ScPt₃In₂ (space group Cmmm) | DFT (r2SCAN) | unit cell volume (24 atoms): 423.6 Å³ | volume per atom: 17.65 Å³
Ti₂Cd₄O (space group P-3m1) | DFT (r2SCAN) | cell volume: 118.6 Å³ | number of atoms in the cell: 7 | volume per atom: 16.94 Å³